First-principles data

* Fr3AlCl6 (space group #167): r2SCAN+rVV10 volume 36.7 Å³ per atom
* SiOSe (space group #14): HSE computed least direct gap 4.42 eV